compound & space group & system & functional & remark & result & experiment \\
\hline
monoclinic LaO$_4$Ta & - & tin dopant on a tantalum site, dopant: Sn, 25% & PBEsol & - & M$_{tot}$ per cell 0.953 μB; highest spin magnetic moment among all atomic sites 0.145 μB & - \\
AlSnZn & P4/nmm, #129 & - & r²SCAN & - & elastic shear modulus 16.4 GPa; elastic modulus 45.4 GPa; negative ratio of transverse to axial strain 0.39; ρ 6.01 g/cc; bulk modulus B 66.2 GPa; universal anisotropy index (5G_V/G$_R$ + K$_V$/K$_R$ − 6) 0.26 & - \\
(NH$_4$)$_2$Cu$_2$P$_6$O$_{18}$·8H$_2$O & P$\bar{1}$, #2 & - & r2SCAN+rVV10 & - & H–O nearest-neighbor distance 0.97 angstrom; N–H nearest-neighbor distance 1.02 angstrom; P–O nearest-neighbor distance 1.49 angstrom; Cu–O nearest-neighbor distance 1.92 angstrom & - \\
O$_8$V$_2$Zn$_3$ & Cmce, #64 & hole transport & r2SCAN + spin-orbit coupling & - & absolute Seebeck coefficient S(T = 900 K) at doping level N = 1e+18 cm⁻³ 789 μV K⁻¹; absolute Seebeck coefficient S(T = 900 K) at doping level N = 1e+19 cm⁻³ 591 μV K⁻¹; absolute Seebeck coefficient S(T = 900 K) at doping level N = 1e+20 cm⁻³ 394 μV K⁻¹; absolute Seebeck coefficient S(T = 900 K) at doping level N = 1e+21 cm⁻³ 208 μV K⁻¹ & - \\
ScZr2NiCu2In3 & Amm2 & - & r²SCAN & - & Sc 3d PDOS at E$_F$ (states/eV/Sc atom) 0.61; Zr 4d PDOS at E$_F$ (states/eV/Zr atom) 1.09; Ni 3d PDOS at E$_F$ (states/eV/Ni atom) 0.27; Cu 3d PDOS at E$_F$ (states/eV/Cu atom) 0.16; In 5s PDOS at E$_F$ (states/eV/In atom) 0.010; In 5p PDOS at E$_F$ (states/eV/In atom) 0.16 & - \\
Al$_2$CaGe$_2$O$_8$ & P$\bar{3}$, #147 & CB electrons & HSE06 + spin-orbit coupling & - & (PF/τ)_max (300 K) 2.8 ×10¹⁰ W/(m K² s); (PF/τ)_max (600 K) 7.7 ×10¹⁰ W/(m K² s); (PF/τ)_max (900 K) 14 ×10¹⁰ W/(m K² s) & - \\
CaCr$_2$O$_4$ & Pmma, #51 & - & r2SCAN+U & - & ΔE$_f$ -2.69 eV/atom & CaCr2O4 (phase not stated): formation enthalpy = -1830 kJ/mol (298 K) \\
MnN$_4$SrTa$_2$ & Cmcm, #63 & - & r²SCAN & - & V$_{zz}$(Sr) -5.64 ×10²¹ V/m²; EFG asymmetry (Sr) 0.64; absolute value of the nuclear quadrupole coupling constant of strontium 41.6 MHz; Sr NQR frequency ν$_{NQR}$ (highest line) 6.70 MHz; V$_{zz}$(Mn) -2.98 ×10²¹ V/m²; EFG asymmetry (Mn) 0.51 & - \\
La2AuCu & - & (110) film, about 8 Å thick (on the ordered crystal's own axes), with Hg for the outermost Au & r²SCAN & - & WF 3.05 eV & - \\
K2SO3 & P-3m1 & - & r²SCAN & - & static dielectric constant ε$_0$ 6.8 & - \\
Al$_2$GaY$_5$ & I4/mcm, #140 & - & r²SCAN & - & magnetic moment per atom 0.14 μB/atom & - \\
Ti3Pt5 on ZnO(10-10) & - & - & r2SCAN with HSE06 band edges & this method failed its lab check & electron Schottky barrier -0.18 eV; hole Schottky barrier 2.67 eV & - \\